Calculated properties

When AlIn5SbAs5 (space group P1) is calculated with r²SCAN, the mean distance from Al to its 4 nearest neighbours is 2.573 Å.